First-principles data

Q: What does r2SCAN+U give for the Ba2LaMoO6 (001) surface (C2/m) (terminated by half a plane of La over O) (remark: The ionisation energy lies outside the usual range, so it may be wrong)?
A: The energy of the lowest unoccupied surface state below the CBM is 0.30 eV and the half the trace of the surface stress tensor (tensile positive) is 0.6 N/m.

Task: estimate the r2SCAN+rVV10 result for CrGeOS (Amm2).
Answer: oxygen 2p occupation number per atom 4.9, occupied O 2p band center relative to the Fermi level -5.02 eV, sulfur 3p occupation number per atom 4.4 and occupied S 3p band center relative to the Fermi level -4.07 eV

Q: What does r2SCAN give for AgCa2GaTe4 (I-42m)?
A: The volume per atom is 37.4 Å3/atom.

Task: estimate the r2SCAN with HSE06 band edges result for a Rb monovacancy (VRb) in β-RbNdMo2O8 (at the chemical potential limit most favorable to the defect) (remark: further charges may be stable).
Answer: defect formation energy ΔHD,q (q = +1, EF = EV) 2.89 eV, defect formation energy ΔHD,q (q = 0, EF = EV) 2.09 eV and defect formation energy ΔHD,q (q = -1, EF = EV) 3.37 eV